Y₃ScC₂S₂ in No. 156 by optB88-vdW => cell volume 145.2 Å³, number of atoms in the cell 8
Ta4GeSn3 in P-43m by mBEEF => cell volume 227.1 Å³, number of atoms in the cell 8, volume per atom 28.39 Å³